Computed values

Calculations on YRuAl<sub>5</sub> (space group P4/mmm) with DFT (r2SCAN) yield an imaginary part of the dielectric constant due to interband transitions at 0.5 eV of 62, an imaginary part of the dielectric constant due to interband transitions at 0.75 eV of 27, an imaginary part of the dielectric constant due to interband transitions at 1 eV of 19, an imaginary part of the dielectric constant due to interband transitions at 1.25 eV of 17, an imaginary part of the dielectric constant due to interband transitions at 1.5 eV of 23 and an imaginary part of the dielectric constant due to interband transitions at 2 eV of 16. Calculations on Pd<sub>8</sub>Si<sub>2</sub>Te (space group C2/m) with DFT (r2SCAN) yield an imaginary part of the dielectric constant due to interband transitions at 3 eV of 11 and an imaginary part of the dielectric constant due to interband transitions at 5 eV of 5.8.